Simulation summary

[r2SCAN+rVV10] trigonal sodium barium yttrium bromide (NaBaYBr₆) in No. 163: 5p-projected electron count per Ba site in the occupied bands = 6.0, band center ε_5p − E_VBM of occupied Ba states = -11.14 eV, 4d-projected electron count per Y site in the occupied bands = 1.6, 4p-projected electron count per Br site in the occupied bands = 5.6, band center ε_4p − E_VBM of occupied Br states = -1.01 eV
[r2SCAN] HfFeCoSn in F-43m: 5d-projected electron count per Hf site in the occupied bands = 3.3, occupied Hf 5d band center relative to the Fermi level = -2.72 eV, 3d-projected electron count per Fe site in the occupied bands = 7.0, occupied Fe 3d band center relative to the Fermi level = -1.74 eV, 3d-projected electron count per Co site in the occupied bands = 7.9, occupied Co 3d band center relative to the Fermi level = -2.26 eV
[r2SCAN] SrMg5Pd2 in Immm: 4d-projected electron count per Pd site in the occupied bands = 9.7, occupied Pd 4d band center relative to the Fermi level = -3.23 eV
[r2SCAN] rhombohedral Ir₂PdSn₄ intermetallic in No. 166: 5d-projected electron count per Ir site in the occupied bands = 8.2, occupied Ir 5d band center relative to the Fermi level = -2.73 eV, 4d-projected electron count per Pd site in the occupied bands = 9.3, occupied Pd 4d band center relative to the Fermi level = -3.31 eV, 5s-projected electron count per Sn site in the occupied bands = 1.4, occupied Sn 5s band center relative to the Fermi level = -7.65 eV
[r2SCAN+rVV10] monoclinic Cl4 Ga2 I4 Pt1 in No. 12: 5d-projected electron count per Pt site in the occupied bands = 8.9, band center ε_5d − E_VBM of occupied Pt states = -1.77 eV, 4s-projected electron count per Ga site in the occupied bands = 1.0, band center ε_4s − E_VBM of occupied Ga states = -7.92 eV, 4p-projected electron count per Ga site in the occupied bands = 1.6, 5p-projected electron count per I site in the occupied bands = 5.0
[r2SCAN] tetragonal Fe₂RhIr intermetallic in No. 123: 3d-projected electron count per Fe site in the occupied bands = 6.4, occupied Fe 3d band center relative to the Fermi level = -4.13 eV, 4d-projected electron count per Rh site in the occupied bands = 8.4, occupied Rh 4d band center relative to the Fermi level = -3.27 eV, 5d-projected electron count per Ir site in the occupied bands = 8.1, occupied Ir 5d band center relative to the Fermi level = -3.65 eV
[r2SCAN] Sc3InSn2 in C2/c: 5s-projected electron count per Sn site in the occupied bands = 1.4, occupied Sn 5s band center relative to the Fermi level = -7.44 eV, 5p-projected electron count per Sn site in the occupied bands = 3.0, occupied Sn 5p band center relative to the Fermi level = -2.59 eV
[r2SCAN] tetragonal lanthanum ruthenium iridium antimonide (La₂RuIr₃Sb₄) in No. 115: 5d-projected electron count per Ir site in the occupied bands = 8.2, occupied Ir 5d band center relative to the Fermi level = -3.10 eV, 5s-projected electron count per Sb site in the occupied bands = 1.5, occupied Sb 5s band center relative to the Fermi level = -10.50 eV, 5p-projected electron count per Sb site in the occupied bands = 3.2, occupied Sb 5p band center relative to the Fermi level = -4.32 eV
[r2SCAN] ScGa6Al in P4/mmm: 3p-projected electron count per Al site in the occupied bands = 1.7, occupied Al 3p band center relative to the Fermi level = -5.55 eV
[r2SCAN] tetragonal Cl1 Eu1 O4 Sb2 in No. 123: 5p-projected electron count per Sb site in the occupied bands = 1.5, band center ε_5p − E_VBM of occupied Sb states = -4.14 eV, 2p-projected electron count per O site in the occupied bands = 4.9, band center ε_2p − E_VBM of occupied O states = -3.44 eV, 3p-projected electron count per Cl site in the occupied bands = 5.6, band center ε_3p − E_VBM of occupied Cl states = -2.08 eV
[r2SCAN+rVV10] SrMgSnSe4 in Fdd2: 5s-projected electron count per Sn site in the occupied bands = 1.3, band center ε_5s − E_VBM of occupied Sn states = -7.57 eV, 5p-projected electron count per Sn site in the occupied bands = 2.1, 4p-projected electron count per Se site in the occupied bands = 5.0, band center ε_4p − E_VBM of occupied Se states = -1.59 eV
[r2SCAN+rVV10] monoclinic lead gallium zirconium chloride (PbGa₂ZrCl₈) in No. 10: 6s-projected electron count per Pb site in the occupied bands = 2.0, band center ε_6s − E_VBM of occupied Pb states = -6.96 eV, 6p-projected electron count per Pb site in the occupied bands = 1.2, 4s-projected electron count per Ga site in the occupied bands = 1.9, band center ε_4s − E_VBM of occupied Ga states = -2.58 eV, 4p-projected electron count per Ga site in the occupied bands = 0.8
[r2SCAN] monoclinic strontium bismuth gallium oxide (SrBiGaO₅) in No. 15: 4p-projected electron count per Ga site in the occupied bands = 0.8, band center ε_4p − E_VBM of occupied Ga states = -2.62 eV, 2p-projected electron count per O site in the occupied bands = 5.0, band center ε_2p − E_VBM of occupied O states = -1.55 eV
[r2SCAN] Ag3Ga2Sn2 in P-1: 5s-projected electron count per Sn site in the occupied bands = 1.6, occupied Sn 5s band center relative to the Fermi level = -6.76 eV, 5p-projected electron count per Sn site in the occupied bands = 2.5, occupied Sn 5p band center relative to the Fermi level = -3.13 eV
[r2SCAN] tetragonal Er₂Pd₂In intermetallic in No. 127: 5p-projected electron count per In site in the occupied bands = 2.3, occupied In 5p band center relative to the Fermi level = -2.29 eV
[r2SCAN] monoclinic LaMg₁₁Ag intermetallic in No. 12: 5d-projected electron count per La site in the occupied bands = 3.2, occupied La 5d band center relative to the Fermi level = -1.18 eV, 4f-projected electron count per La site in the occupied bands = 0.1, occupied La 4f band center relative to the Fermi level = -0.88 eV, 4d-projected electron count per Ag site in the occupied bands = 9.9, occupied Ag 4d band center relative to the Fermi level = -5.24 eV
[r2SCAN] monoclinic CoRh₆Pd intermetallic in No. 12: 3d-projected electron count per Co site in the occupied bands = 7.5, occupied Co 3d band center relative to the Fermi level = -3.03 eV, 4d-projected electron count per Rh site in the occupied bands = 8.2, occupied Rh 4d band center relative to the Fermi level = -2.97 eV, 4d-projected electron count per Pd site in the occupied bands = 9.2, occupied Pd 4d band center relative to the Fermi level = -3.40 eV
[r2SCAN] orthorhombic ZrTi₂Rh₂In₃ intermetallic in No. 38: 5s-projected electron count per In site in the occupied bands = 1.1, occupied In 5s band center relative to the Fermi level = -6.22 eV, 5p-projected electron count per In site in the occupied bands = 2.3, occupied In 5p band center relative to the Fermi level = -3.13 eV
[r2SCAN] BaPdPtZn in R3m: 5p-projected electron count per Ba site in the occupied bands = 6.0, occupied Ba 5p band center relative to the Fermi level = -13.58 eV, 4d-projected electron count per Pd site in the occupied bands = 9.6, occupied Pd 4d band center relative to the Fermi level = -2.69 eV, 5d-projected electron count per Pt site in the occupied bands = 9.4, occupied Pt 5d band center relative to the Fermi level = -2.78 eV
[r2SCAN+rVV10] monoclinic C₁₅H₁₆N₂O in No. 9: 2p-projected electron count per N site in the occupied bands = 3.3, band center ε_2p − E_VBM of occupied N states = -5.81 eV
[r2SCAN+rVV10] triclinic C₁₁H₁₄ClNO₃S in No. 2: 2p-projected electron count per N site in the occupied bands = 4.1, band center ε_2p − E_VBM of occupied N states = -5.52 eV, 3p-projected electron count per S site in the occupied bands = 1.6, band center ε_3p − E_VBM of occupied S states = -7.46 eV, 3p-projected electron count per Cl site in the occupied bands = 5.0, band center ε_3p − E_VBM of occupied Cl states = -2.80 eV
[r2SCAN] tetragonal cesium gold selenide (Cs₄AuSe) in No. 141: 5p-projected electron count per Cs site in the occupied bands = 6.0, occupied Cs 5p band center relative to the Fermi level = -10.96 eV, 5d-projected electron count per Au site in the occupied bands = 9.9, occupied Au 5d band center relative to the Fermi level = -4.43 eV, 4p-projected electron count per Se site in the occupied bands = 5.4, occupied Se 4p band center relative to the Fermi level = -2.58 eV
[r2SCAN+U] rhombohedral Co4 Fe1 La3 O15 Sr2 in No. 160: 5d-projected electron count per La site in the occupied bands = 1.1, occupied La 5d band center relative to the Fermi level = -3.20 eV, 4f-projected electron count per La site in the occupied bands = 0.2, occupied La 4f band center relative to the Fermi level = -2.21 eV, 3d-projected electron count per Co site in the occupied bands = 6.9, occupied Co 3d band center relative to the Fermi level = -3.76 eV
[r2SCAN] orthorhombic Sc₂CoCuIn₄ intermetallic in No. 38: 5s-projected electron count per In site in the occupied bands = 1.1, occupied In 5s band center relative to the Fermi level = -6.11 eV, 5p-projected electron count per In site in the occupied bands = 2.5, occupied In 5p band center relative to the Fermi level = -3.11 eV